r²SCAN+U run on CoNb2O6 (space group Pbcn), at 300 K finished: ω at 50% κ_ph accumulation (100 nm grains) = 85 cm^-1, ω at 90% κ_ph accumulation (100 nm grains) = 236 cm^-1
r²SCAN run on Na2BSO4F3 (space group P-1), at 300 kelvin finished: ω at 50% κ_ph accumulation (100 nm grains) = 50 cm^-1, ω at 90% κ_ph accumulation (100 nm grains) = 185 cm^-1
r²SCAN run on ZrLaSbO6 (space group P312), at 600 kelvin finished: ω at 50% κ_ph accumulation (100 nm grains) = 69 cm^-1, ω at 90% κ_ph accumulation (100 nm grains) = 269 cm^-1
r²SCAN run on HoOCl (space group P4/nmm), at 300 kelvin finished: ω at 50% κ_ph accumulation (100 nm grains) = 107 cm^-1, ω at 90% κ_ph accumulation (100 nm grains) = 447 cm^-1
r²SCAN run on AuAgSr2O4 (space group C2/m), at 600 kelvin finished: ω at 50% κ_ph accumulation (100 nm grains) = 68 cm^-1, ω at 90% κ_ph accumulation (100 nm grains) = 310 cm^-1
r²SCAN+U run on FePbP2O7 (space group P2_1/c), at 600 kelvin finished: ω at 50% κ_ph accumulation (100 nm grains) = 44 cm^-1, ω at 90% κ_ph accumulation (100 nm grains) = 328 cm^-1
r²SCAN+U run on CoSb2O6 (space group P42/mnm), at 600 K finished: ω at 50% κ_ph accumulation (100 nm grains) = 111 cm^-1, ω at 90% κ_ph accumulation (100 nm grains) = 249 cm^-1
r²SCAN+U run on BaCo3P4O14 (space group P2_1/c), at 600 kelvin finished: ω at 50% κ_ph accumulation (100 nm grains) = 56 cm^-1, ω at 90% κ_ph accumulation (100 nm grains) = 263 cm^-1